Simulation summary

formula  symmetry  case  functional  result  expt.
CrICl2  C2/m  -  harmonic phonons (r2SCAN+U+rVV10, with PBEsol+U's Born charges)  upper limit over lower limit of the lowest-frequency gap in the r2SCAN+U phonon spectrum (set to 1 without a gap) 1.1; zero-point vibrational energy (ZPVE) calculated with r2SCAN+U 33.7 meV per atom; vibrational entropy at 298 K (r2SCAN+U) 134.8 J/(mol K); r2SCAN+U harmonic constant-volume heat capacity at 298 K 92.4 J/(mol K)  -
cubic Be₄Sn₅As₄  F-43m, #216  -  a learned potential, harmonic, at constant volume, without any electrons' part, on a structure that the potential relaxed and DFT didn't  MLIP harmonic C_V(298 K) 291 J/(mol K)  -
trigonal YbGa₂H₂  P-3m1, #164  -  DFT (r2SCAN)  energy above the hull (EAH) 17 meV per atom; cohesive energy E_c 2.92 eV per atom; DOS at the Fermi level 0.12 per eV per atom; bare electronic specific heat coefficient γ 1.40 mJ/(mol K²); calculated density 7.74 g/cm³; SOC-corrected formation energy -0.439 eV per atom  -
tetragonal NbVFe₂(110) surface  P4/mmm, #123  7.9 Å thick  PBEsol+DMFT  electronic specific heat coefficient 23.316 mJ/(mol K²)  -
monoclinic NiIr₃Sb₈  P2/m, #10  -  DFT (r2SCAN)  energy above the hull (EAH) 49 meV per atom; cohesive energy E_c 4.21 eV per atom; DOS at the Fermi level 0.30 per eV per atom; bare electronic specific heat coefficient γ 8.5 mJ/(mol K²); calculated density 9.95 g/cm³; SOC-corrected formation energy -0.338 eV per atom  -
hexagonal TiC  P6₃/mmc, #194  P = 8 GPa  PBEsol+DMFT  electronic specific heat coefficient 1.344 mJ/(mol K²)  TiC (B1 (NaCl type), Fm-3m) at ambient pressure: Sommerfeld coefficient = 0.51 mJ/(mol K²)
monoclinic Sc₄Zn₂In₅  P2/m, #10  -  DFT (r2SCAN)  energy above the hull (EAH) 37 meV per atom; cohesive energy E_c 3.28 eV per atom; DOS at the Fermi level 0.62 per eV per atom; bare electronic specific heat coefficient γ 15.9 mJ/(mol K²); calculated density 6.26 g/cm³  -
orthorhombic NbW₂Si₆  C222, #21  -  DFT (r2SCAN)  energy above the hull (EAH) 45 meV per atom; cohesive energy E_c 5.94 eV per atom; DOS at the Fermi level 0.22 per eV per atom; bare electronic specific heat coefficient γ 4.59 mJ/(mol K²); calculated density 8.47 g/cm³; SOC-corrected formation energy -0.324 eV per atom  -
rhombohedral Co₃Ge₂(10-11) surface  R-3m, #166  4.2 Å thick  PBEsol+DMFT  electronic specific heat coefficient 64.75 mJ/(mol K²)  -
tetragonal BaMg₂P₂  I4/mmm, #139  -  DFT (r2SCAN)  entropy at 298.15 K 151.05 J/(mol K)  -
Sn3SiO5  C2  -  PET-MAD, harmonic, at constant volume, on a structure that the potential relaxed and DFT didn't  MLIP harmonic C_V(298 K) 175.5 J/(mol K)  -
Fe(AsF3)2(AsF6)2  P21/c  -  r2SCAN+U+rVV10  isochoric heat capacity C_V at T = 50 K 129 J/(mol K); isochoric heat capacity C_V at T = 100 K 230 J/(mol K); isochoric heat capacity C_V at T = 200 K 375 J/(mol K); isochoric heat capacity C_V at T = 298 K 453 J/(mol K); isochoric heat capacity C_V at T = 600 K 536 J/(mol K); isochoric heat capacity C_V at T = 1000 K 559 J/(mol K)  -
Sc2Ti4C3  C2/m  -  PBEsol+DMFT  electronic specific heat coefficient 17.577 mJ/(mol K²)  -
tetragonal InAlSe₂  I4/mcm, #140  -  r2SCAN+rVV10  isochoric heat capacity C_V at T = 50 K 40.0 J/(mol K); isochoric heat capacity C_V at T = 100 K 65.2 J/(mol K); isochoric heat capacity C_V at T = 200 K 85.6 J/(mol K); isochoric heat capacity C_V at T = 298 K 92.4 J/(mol K); isochoric heat capacity C_V at T = 600 K 97.6 J/(mol K); isochoric heat capacity C_V at T = 1000 K 99.2 J/(mol K)  -
rhombohedral Zn₂SbTi₃O₈  R-3m, #166  +2% isotropic strain within the (10-10) plane  PBEsol+DMFT  electronic specific heat coefficient 21.77 mJ/(mol K²)  -
orthorhombic WMo₃  Immm, #71  -  PBEsol+DMFT  electronic specific heat coefficient 5.460 mJ/(mol K²)  -
Mn6GeSi  Amm2  -  DFT (r2SCAN)  energy above the hull (EAH) 62 meV per atom; cohesive energy E_c 3.65 eV per atom; DOS at the Fermi level 0.50 per eV per atom; bare electronic specific heat coefficient γ 9.44 mJ/(mol K²); calculated density 6.81 g/cm³  -
orthorhombic FeRhPt  Cmcm, #63  -  DFT (r2SCAN)  energy above the hull (EAH) 54 meV per atom; cohesive energy E_c 5.47 eV per atom; DOS at the Fermi level 0.62 per eV per atom; bare electronic specific heat coefficient γ 4.38 mJ/(mol K²); calculated density 13.96 g/cm³; SOC-corrected formation energy -0.198 eV per atom  -
Cu₄Al with zinc occupying 6 out of 16 copper sites and gallium occupying 2 out of 4 aluminum sites  -  -  DFT (r2SCAN)  volume change on formation from the elements -4.98 %; formation enthalpy -0.0987 eV/atom; energy relative to competing phases 0.054 eV/atom  -
trigonal MnCr₂O₈  P-3, #147  -  r2SCAN+U+rVV10  lattice vibrational entropy at 50 K 13 J/(mol K); lattice vibrational entropy at 100 K 47 J/(mol K); lattice vibrational entropy at 200 K 125 J/(mol K); lattice vibrational entropy at 298 K 194 J/(mol K); lattice vibrational entropy at 600 K 348 J/(mol K); lattice vibrational entropy at 1000 K 477 J/(mol K)  -
Bi3ScO6  R-3  -  DFT (r2SCAN)  isochoric heat capacity C_V at T = 50 K 58 J/(mol K); isochoric heat capacity C_V at T = 100 K 114 J/(mol K); isochoric heat capacity C_V at T = 200 K 182 J/(mol K); isochoric heat capacity C_V at T = 298 K 212 J/(mol K); isochoric heat capacity C_V at T = 600 K 239 J/(mol K); isochoric heat capacity C_V at T = 1000 K 245 J/(mol K)  -
trigonal TiVMo₂N₄  P3m1, #156  -  PBEsol+DMFT  electronic specific heat coefficient 14.344 mJ/(mol K²)  -
NpPS4  I41/acd  -  DFT (r2SCAN)  isochoric heat capacity C_V at T = 50 K 38.4 J/(mol K); isochoric heat capacity C_V at T = 100 K 76.8 J/(mol K); isochoric heat capacity C_V at T = 200 K 113.4 J/(mol K); isochoric heat capacity C_V at T = 298 K 129.0 J/(mol K); isochoric heat capacity C_V at T = 600 K 143.4 J/(mol K); isochoric heat capacity C_V at T = 1000 K 147.6 J/(mol K)  -
Co2Ag2Rh3  Cm  -  PBEsol+DMFT  electronic specific heat coefficient 86.73 mJ/(mol K²)  -